compound & symmetry & case & functional & lattice thermal conductivity within one 100 nm grain (a) [W/(m K)] & lattice thermal conductivity within one 100 nm grain (b) [W/(m K)] & lattice thermal conductivity within one 100 nm grain (c) [W/(m K)] \\
\hline
orthorhombic Sr5Si2P6 & Pbam, No. 55 & at T = 600 K & r2SCAN+rVV10 & 0.99 & 0.92 & 2.4 \\
triclinic Sr2V2O7 & P-1, No. 2 & at T = 300 K & r2SCAN & 1.8 & 1.4 & 1.4 \\
Mg3BN3 & P4/mmm & at 300 K & r2SCAN & 13 & 13 & 7.3 \\
CeCuS2 & P21/c & at 300 K & r2SCAN & 0.81 & 0.96 & 0.90 \\
orthorhombic ZnCrRhO4 & Imma, No. 74 & at T = 600 K & r2SCAN+U & 10 & 12 & 9.5 \\
LiMoO2(PO4) & P21/c & at 300 K & r2SCAN & 1.7 & 1.0 & 1.3 \\
beta-Ca3Al2N4 & - & at T = 300 K & r2SCAN & 3.7 & 4.0 & 4.3 \\
monoclinic HfCl4 & P2/c, No. 13 & at T = 300 K & r2SCAN+rVV10 & 0.46 & 0.46 & 0.97 \\
monoclinic CsAs3O8 & C2/c, No. 15 & at T = 300 K & r2SCAN & 2.0 & 1.9 & 3.0 \\
tetragonal Fr2VCl6 & I4/mmm, No. 139 & at T = 300 K & r2SCAN+U+rVV10 & 0.77 & 0.77 & 0.71 \\
inverse spinel NiMn2O4 & Imma, No. 74 & at T = 300 K & r2SCAN+U & 13 & 9.2 & 9.2 \\
tetragonal Ag6SiO4(SO4) & I4_1/amd, No. 141 & at T = 300 K & r2SCAN & 1.1 & 1.1 & 1.3 \\
Rb2PtTe2 & Immm & at 300 K & r2SCAN+rVV10 & 2.5 & 0.76 & 0.83 \\
MnVSbO6 & Pbcn & at 600 K & r2SCAN+U & 3.4 & 1.7 & 4.6 \\
rhombohedral SrAl2As2O7 & R32, No. 155 & at T = 300 K & r2SCAN & 3.7 & 3.7 & 2.4 \\
orthorhombic AgPdInO4 & Imma, No. 74 & at T = 300 K & r2SCAN & 4.1 & 3.1 & 2.2 \\
rhombohedral Ba3FeRhO6 & R-3c, No. 167 & at T = 300 K & r2SCAN+U & 2.5 & 2.5 & 5.6 \\
orthorhombic Er2SiO4Se & Pbcm, No. 57 & at T = 600 K & r2SCAN & 1.2 & 1.9 & 1.2 \\
monoclinic Fe2O(PO4) & C2/c, No. 15 & at T = 300 K & r2SCAN+U & 4.2 & 3.9 & 3.2 \\
rhombohedral MnHfF6 & R-3, No. 148 & at T = 300 K & r2SCAN+U & 1.6 & 1.6 & 1.8 \\
Ba2MgBi2 & Cmc21 & at 300 K & r2SCAN+rVV10 & 1.5 & 0.70 & 0.98 \\
monoclinic MnCO3 & P2/c, No. 13 & at T = 300 K & r2SCAN+U & 3.5 & 3.2 & 3.2 \\
tetragonal Ba2HfZrN4 & P4mm, No. 99 & at T = 300 K & r2SCAN & 4.8 & 4.8 & 2.5 \\
monoclinic CaYAgSe3 & P2_1/m, No. 11 & at T = 300 K & r2SCAN+rVV10 & 0.96 & 1.5 & 0.77 \\
SrBiO(AsO4) & P-1 & at 300 K & r2SCAN & 2.2 & 2.0 & 2.4 \\
tetragonal MgF2 & I4_1/amd, No. 141 & at T = 300 K & r2SCAN & 14 & 14 & 7.1 \\
rhombohedral CaSnN2 & R-3m, No. 166 & at T = 600 K & r2SCAN & 6.8 & 6.8 & 4.0 \\
monoclinic MnHC2O3 & P2_1/c, No. 14 & at T = 300 K & r2SCAN & 1.8 & 1.6 & 1.8 \\
monoclinic ErS2 & P2_1/c, No. 14 & at T = 300 K & r2SCAN & 1.7 & 2.1 & 1.9 \\
Ag3VSe2S2 & Cmm2 & at 300 K & r2SCAN+rVV10 & 0.72 & 0.79 & 0.76 \\
monoclinic Cr2(PO4)I & P2_1/c, No. 14 & at T = 600 K & r2SCAN+U & 1.3 & 1.1 & 1.6 \\
monoclinic AgAuS2 & C2/m, No. 12 & at T = 600 K & r2SCAN+rVV10 & 0.51 & 2.5 & 1.4 \\